DFT results

When CaMnTi(PO4)3 (space group Cc) is calculated with r2SCAN+U, the quadrupole coupling size (Mn) is 52.4 MHz, the highest NQR line (Mn) is 13.9 MHz, the field gradient Vzz (Ti) is -0.72 ×10²¹ V/m², the field gradient's asymmetry (Ti) is 0.42, the quadrupole coupling size (Ti) is 4.30 MHz and the highest NQR line (Ti) is 0.905 MHz.